Computed values

[DFT (r2SCAN)] Ni4ZnSb (space group C2/m) (remark: without LO-TO splitting): ω_max(Γ) = 260 cm^-1
[r2SCAN+U and HSE06] BaY2NiO5 (space group Immm): static dielectric constant κ = 21.9
[DFT (r2SCAN)] Th2RuB10 (space group Pbam): volume-normalised absorption cross-section of a small spherical particle in water over 400–700 nm = 12 μm²/μm³, volume-normalised absorption cross-section of a small spherical particle in water over 700–1350 nm = 8.7 μm²/μm³
[r2SCAN+rVV10] glassy Si0.89B0.11 (mass density 2.267 g cm⁻³) (remark: a learned potential made the glass): minimum thermal conductivity at 300 K (Cahill-Pohl model) = 1.1 W/m-K, Cahill–Pohl κ_min(T → ∞) = 1.3 W/m-K, speed of sound (longitudinal) = 7.79 km s⁻¹, transverse acoustic velocity = 4.52 km s⁻¹
[DFT (r2SCAN)] YHfCo2 (space group P4/mmm): unscreened free-electron (Drude) plasma energy = 4.64 eV, lowest bulk plasmon energy = 13.70 eV, solar absorptance of an opaque sample = 50 %, visible transmittance T_vis at a film thickness of 10 nm = 26 %, width of the energy range where the principal components of Re ε differ in sign = 0.00 eV, average interband dielectric loss factor ε″ over the 800–2500 nm band = 11
[DFT (r2SCAN)] MgPd8 (space group I4/mmm): electric field gradient (EFG) Vzz at magnesium nuclei = -0.09 ×10²¹ V/m², Mg-site field-gradient asymmetry parameter = 0.00, magnitude of the Mg quadrupole coupling constant = 0.413 MHz, position of the highest-frequency peak in the magnesium NQR spectrum = 0.124 MHz
[DFT (r2SCAN)] Sc4PdAu2Zn (space group R-3m): theoretical band gap including spin-orbit coupling = 0.00 eV
[DFT (r2SCAN)] ScTiTaO6 (space group P4_2nm): Pugh's ratio B/G = 2.00, longitudinal wave speed cL = 7.61 km s⁻¹, transverse speed of sound = 4.17 km s⁻¹, vm = 4.65 km s⁻¹, θD = 616 K, minimum phonon thermal conductivity = 1.8 W/m-K
[r2SCAN+rVV10] amorphous Hf60W40 oxide (remark: a learned potential made the glass; the cells have voids): minimum thermal conductivity at 300 K (Cahill-Pohl model) = 0.69 W/m-K, Cahill–Pohl κ_min(T → ∞) = 0.73 W/m-K, speed of sound (longitudinal) = 3.68 km s⁻¹, transverse acoustic velocity = 2.05 km s⁻¹
[DFT (r2SCAN)] AgCuSn5Te7 (space group P1), (12-1) surface: E_surf = 0.19 J/m^2
[DFT (r2SCAN)] Cu3O2(BO3) (space group P2_1/c): atomic volume = 10.0 Å3/atom
[DFT (r2SCAN)] CrTeS (space group F-43m): phonon free energy at 50 K = 33 meV atom⁻¹, phonon free energy at 100 K = 29 meV atom⁻¹, phonon free energy at 200 K = 8 meV atom⁻¹, phonon free energy at 298 K = -23 meV atom⁻¹, phonon free energy at 600 K = -159 meV atom⁻¹, phonon free energy at 1000 K = -399 meV atom⁻¹
[OFR2] Sn2CdS3 (space group I4/mmm), ordered variant in I4/mmm: electronic density of states near the Fermi level (within about 0.4 eV) = 0.072 states/eV per atom
[DFT (r2SCAN)] La2Pd4AgAs3 (space group P-4m2): average Bader volume per La atom = 21.9 Å³, average Bader volume per Pd atom = 19.1 Å³, average Bader volume per Ag atom = 18.4 Å³, average Bader volume per As atom = 20.0 Å³
[r2SCAN+rVV10] cubic Fe4N(110) on top of cubic Cu3VS4(110) (remark: this method failed a lab check: work of separation): work of separation = 2.16 J/m^2
[r2SCAN+rVV10] Y6Sb5Te (space group C2/m): ρλ figure of merit along the worst transport axis = 41.3 ×10⁻¹⁶ Ω m²
[r2SCAN shifted to the HSE06 gap] SnTe3O8 (space group Ia-3): RI (long-wavelength limit) = 2.05, electronic dielectric constant = 4.20, 589 nm refractive index = 2.10, reciprocal dispersive power = 27, photon energy hν at the 1 per micron onset of direct absorption = 4.79 eV, theoretical E_onset − Eg = 0.14 eV
[DFT (r2SCAN)] Hf2ZrRh4Si4 (space group Immm): magnitude of the Zr quadrupole coupling constant = 19.6 MHz, position of the highest-frequency peak in the zirconium NQR spectrum = 5.52 MHz, electric field gradient (EFG) Vzz at rhodium nuclei = -4.82 ×10²¹ V/m², Rh-site field-gradient asymmetry parameter = 0.65
[DFT (r2SCAN)] ordered ScIn0.5Al0.5 (space group P4/mmm): mean combined spin moment of each Sc atom and the polarization it induces = 0.42 μ_B
[PBEsol+DMFT] HfMn4In (space group F-43m), neutral indium vacancy defect (v(In)), 24-atom supercell: maximum long-time d-shell magnetic moment in the paramagnetic phase = 1.079 μ_B, highest instantaneous on-site magnetic moment of the d electrons = 2.296 μ_B
[r2SCAN+rVV10] RbK3In2Br6 (space group C2/m): ΔHf = -1.54 eV atom⁻¹
[r2SCAN+rVV10] P63/mmc Co(10-10) on Pnma Sr2Ge(001): minimum atom–atom distance between film and substrate = 2.49 Å, interfacial dipole energy = 2.52 eV
[DFT (r2SCAN)] ordered Ta0.5Nb0.5Pd (space group P4/mmm) (remark: metallic, and in good metals electrons carry most of the heat): κel at 300 K from the Wiedemann–Franz relation = 46 W/m-K, Pugh's ratio B/G = 2.93, longitudinal wave speed cL = 4.97 km s⁻¹, transverse speed of sound = 2.40 km s⁻¹, vm = 2.70 km s⁻¹, θD = 319 K, minimum phonon thermal conductivity = 0.85 W/m-K
[DFT (r2SCAN)] Co2Pt2GeSi (space group P4mm): ρλ figure of merit along the worst transport axis = 24.6 ×10⁻¹⁶ Ω m², spin polarization of the current = -12 %
[DFT (r2SCAN)] HfNiZn5 (space group P4/mmm): free-carrier plasma frequency = 4.88 eV, vF,rms = 6.37 ×10⁵ m/s, figure of merit ρ0λ = 13.8 ×10⁻¹⁶ Ω m², minimum plasma frequency = 4.84 eV, largest principal plasma frequency = 4.90 eV, resistivity × MFP along the best axis = 13.7 ×10⁻¹⁶ Ω m²
[r2SCAN+U and HSE06] BaNiFeF7 (space group Cc): stiffness coefficient c11 = 129 GPa, stiffness coefficient c12 = 39.4 GPa, stiffness coefficient c13 = 42.5 GPa, stiffness coefficient c22 = 105 GPa, stiffness coefficient c23 = 54.3 GPa, stiffness coefficient c33 = 87.9 GPa
[HSE06 + SOC] BiS2 (space group P2_1), valence-band holes: S (900 K, doping 1e+18 cm⁻³) = 509 μV/K, S (900 K, doping 1e+19 cm⁻³) = 528 μV/K, S (900 K, doping 1e+20 cm⁻³) = 334 μV/K, S (900 K, doping 1e+21 cm⁻³) = 144 μV/K
[DFT (r2SCAN)] ordered Ga0.25Al1.75O3(3-2-12) slab (space group R-3): E_surf = 1.92 J/m^2
[r2SCAN+rVV10 shifted to the HSE06 gap] CsAgCl2 (space group P4/nmm): photon energy hν at the 1 per micron onset of direct absorption = 4.44 eV, theoretical E_onset − Eg = 0.65 eV, photon energy hν at the 10 per micron onset of direct absorption = 5.70 eV, direct absorption coefficient at 589 nm = 0.00 per μm, photovoltaic efficiency limit of a 0.5 μm film from direct optical transitions = 0.0 %
[r2SCAN+U] Ni2O3 (space group Fddd): D_calc = 5.56 g/cm^3, decomposition energy ΔEd (compound minus competing phases) = 81 meV atom⁻¹ [lab value: Ni2O3 (phase not stated): density 4.83 g/cm³]
[r2SCAN+rVV10] Ba2MgAg3Bi4 (space group P-4m2): D_calc = 8.25 g/cm^3
[DFT (r2SCAN)] Nb3Pb/AlGaN2(000-1) Schottky contact: interfacial energy = 0.11 J/m^2